{"compound": "La2Rh3AuGa4", "space_group": "P-4m2", "method": "r2SCAN", "energy above hull [meV/atom]": 62, "cohesive energy [eV/atom]": 4.70, "states at Fermi level [per eV per atom]": 0.81, "unenhanced Sommerfeld coefficient [mJ/(mol K²)]": 19.1, "density [g/cm³]": 9.15, "formation energy with spin-orbit coupling [eV/atom]": -0.811}
{"compound": "MnNiPdPt", "space_group": "Pmmm", "method": "r2SCAN", "energy above hull [meV/atom]": 31, "cohesive energy [eV/atom]": 4.79, "states at Fermi level [per eV per atom]": 0.56, "unenhanced Sommerfeld coefficient [mJ/(mol K²)]": 5.28, "density [g/cm³]": 12.51, "formation energy with spin-orbit coupling [eV/atom]": -0.365}